In₃Y₅S (P6₃/mcm, hexagonal) was studied in DFT (r2SCAN), where its energy above hull equals 0.0 meV/atom, its cohesive energy equals 4.42 eV/atom, its states at Fermi level equals 0.65 per eV per atom, its unenhanced Sommerfeld coefficient equals 13.68 mJ/(mol K²) and its density equals 5.65 g/cm³.
LaPt2ZnSi (P4/nmm) was studied in DFT (r2SCAN), where its energy above hull equals 1 meV/atom, its cohesive energy equals 5.34 eV/atom, its states at Fermi level equals 0.67 per eV per atom, its unenhanced Sommerfeld coefficient equals 7.90 mJ/(mol K²), its density equals 10.98 g/cm³ and its formation energy with spin-orbit coupling equals -1.037 eV/atom.
Within r2SCAN+rVV10, Y₂PI₂ (P3̄m1, trigonal) is found to have an energy above hull of 0.0 meV/atom, a cohesive energy of 4.80 eV/atom, a states at Fermi level of 0.28 per eV per atom, an unenhanced Sommerfeld coefficient of 3.30 mJ/(mol K²), a density of 5.03 g/cm³ and a formation energy with spin-orbit coupling of -1.760 eV/atom.
Within PBEsol+DMFT, VCrPt2 (P4/mmm) is found to have an electronic heat capacity coefficient γ of 28.704 mJ/(mol K²).
Mo₅Ti (P1̄, triclinic) was studied in PBEsol+DMFT, where its electronic heat capacity coefficient γ equals 8.676 mJ/(mol K²).
Within PBEsol+DMFT, Mn₃Nb₂Ge (R3̄m, rhombohedral) is found to have an electronic heat capacity coefficient γ of 82.44 mJ/(mol K²).
Within DFT (r2SCAN), Ni₃Al₄ in which zinc replaces 10 of 24 nickel atoms (remark: it fails the test of stability) is found to have a volume change on forming from the elements of -1.65 %, a heat of formation of -0.325 eV/atom and an energy above competing phases of 0.082 eV/atom.
Fe4As3 (C2/m) was studied in DFT (r2SCAN), where its energy above hull equals 64 meV/atom, its cohesive energy equals 3.92 eV/atom, its states at Fermi level equals 0.58 per eV per atom, its unenhanced Sommerfeld coefficient equals 9.59 mJ/(mol K²) and its density equals 7.35 g/cm³.